DFT-PBE predicts that BaBiO3 (Pm-3m) has a magnetic moment per atom of 0.00 μ_B/atom.

DFT-r2SCAN predicts that Cu₂Al₃ (P3̄m1) has a magnetic moment per atom of 0.00 μ_B/atom.

DFT-r2SCAN predicts that RhOF (P4₂/m) has a magnetic moment per atom of 0.00 μ_B/atom.

rev-vdW-DF2 predicts that K₂PtBr₄ (P4/mmm) has a magnetic moment per atom of 0.00 μ_B/atom.

r2SCAN+rVV10 predicts that CdZr(BO₃)₂ (P312) has a magnetic moment per atom of 0.00 μ_B/atom.

DFT-r2SCAN gives BaRh₃PbP₂ (R3̄m) a magnetic moment per atom of 0.00 μ_B/atom.

DFT-PBE predicts that LiGaSiO₄ (I4̄) has a magnetic moment per atom of 0.00 μ_B/atom.

DFT-PBE predicts that EuCo₂Al₉ (P6/mmm) has a magnetic moment per atom of 0.58 μ_B/atom.

DFT-r2SCAN gives CuFeS2 (Pmc21) a magnetic moment per atom of 0.00 μ_B/atom.

DFT-PBE gives EuMg2In5 (P4/mmm) a magnetic moment per atom of 0.00 μ_B/atom.

r2SCAN+U gives KVSi₂O₆ (C2/c) a magnetic moment per atom of 0.20 μ_B/atom.

DFT-r2SCAN predicts that PbHfO₃ (R3m) has a magnetic moment per atom of 0.00 μ_B/atom.

DFT-PBE gives K₂FeCl₆ (Fm3̄m) a magnetic moment per atom of 0.22 μ_B/atom.

r2SCAN+rVV10 gives TlPb3S3F (P3m1) a magnetic moment per atom of 0.00 μ_B/atom.

DFT-r2SCAN predicts that K₃MoO₄(OH) (Cc) has a magnetic moment per atom of 0.00 μ_B/atom.

DFT-HSE06 predicts that RbAsSe₂ (C2/m) has a magnetic moment per atom of 0.00 μ_B/atom.

DFT-r2SCAN gives chalcopyrite CdGeAs2 (I-42d) a magnetic moment per atom of 0.00 μ_B/atom.

DFT-r2SCAN gives MnFeSb (F-43m) a magnetic moment per atom of 0.67 μ_B/atom.

DFT-r2SCAN predicts that KCu₂Mo₂Cl₉ (P6̄) has a magnetic moment per atom of 0.00 μ_B/atom.

DFT-r2SCAN gives Cs₂Ti₃O₇ (P4̄2₁m) a magnetic moment per atom of 0.00 μ_B/atom.

r2SCAN+U gives FeP₂O₇ (P2₁) a magnetic moment per atom of 0.00 μ_B/atom.

DFT-PBEsol gives RePt₆Cu₂ (P3̄m1) a magnetic moment per atom of 0.00 μ_B/atom.

DFT-r2SCAN gives Th₂TlCN (I4̄m2) a magnetic moment per atom of 0.00 μ_B/atom.

DFT-r2SCAN predicts that Na8PdBi7Sb2 (P4/mmm) has a magnetic moment per atom of 0.00 μ_B/atom.

DFT-r2SCAN predicts that LiFe₂Co₂P₁₂ (C2/m) (remark: the magnetic order is undecided) has a magnetic moment per atom of 0.03 μ_B/atom.

r2SCAN+U gives SrMnF6 (Fm-3m) a magnetic moment per atom of 0.00 μ_B/atom.

DFT-r2SCAN predicts that NaCoO2 (Fd-3m) has a magnetic moment per atom of 0.00 μ_B/atom.

DFT-r2SCAN gives Cs₂P₂S₆ (Immm) a magnetic moment per atom of 0.00 μ_B/atom.

r2SCAN+rVV10 gives Sb(SO₄)F (P1̄) a magnetic moment per atom of 0.00 μ_B/atom.

DFT-PBE predicts that YHBr₂ (P6₃/mmc) has a magnetic moment per atom of 0.00 μ_B/atom.

DFT-r2SCAN predicts that CaCu₂Cd₃ (P6/mmm) has a magnetic moment per atom of 0.00 μ_B/atom.

DFT-r2SCAN predicts that ZrPSe (Immm) has a magnetic moment per atom of 0.00 μ_B/atom.